Crystal	Symmetry	Case	Method	Result
LiCa3NbN4	I41/a	-	r2SCAN	calculated Kane parameter E_p for the transition across the lowest direct bandgap 0.27 eV
In3TaTe4	I-43m	-	r2SCAN	calculated Kane parameter E_p for the transition across the lowest direct bandgap 0.00 eV
tetragonal BaZnAsF	P4/nmm	gap: G0W0, wavelength: 808, thickness: 500	r2SCAN	calculated Kane parameter E_p for the transition across the lowest direct bandgap 0.00 eV
CuZnAsSe4	I-4	-	r2SCAN+rVV10	calculated Kane parameter E_p for the transition across the lowest direct bandgap 3.35 eV
orthorhombic SbSCl	Pna2_1	-	r2SCAN+D4	calculated Kane parameter E_p for the transition across the lowest direct bandgap 0.00 eV; calculated absorption onset offset E_onset − E_g 0.38 eV
pyrite-type MgTe2	Pa-3	gap: HSE06, wavelength: 500, thickness: 500	r2SCAN	calculated Kane parameter E_p for the transition across the lowest direct bandgap 0.00 eV
TlHg2GaSe4	I222	gap: HSE06, wavelength: 589, thickness: 500	r2SCAN	calculated Kane parameter E_p for the transition across the lowest direct bandgap 0.64 eV
tetragonal CsSn2Cl5	I4/mcm	-	r2SCAN+rVV10	calculated Kane parameter E_p for the transition across the lowest direct bandgap 3.02 eV
tetragonal LiAlCl4	I-4	gap: HSE06, wavelength: 589, thickness: 500	r2SCAN+rVV10	calculated Kane parameter E_p for the transition across the lowest direct bandgap 7.79 eV
cubic In2TeCl6	Fm-3m	gap: HSE06, wavelength: 589, thickness: 500	r2SCAN+rVV10	calculated Kane parameter E_p for the transition across the lowest direct bandgap 1.26 eV
cubic Tl3NbTe4	I-43m	gap: HSE06, wavelength: 589, thickness: 500	r2SCAN+rVV10	calculated Kane parameter E_p for the transition across the lowest direct bandgap 0.18 eV
orthorhombic CsLuCdTe2Se	Cmcm	-	r2SCAN+rVV10	calculated Kane parameter E_p for the transition across the lowest direct bandgap 0.08 eV; calculated absorption onset offset E_onset − E_g 0.11 eV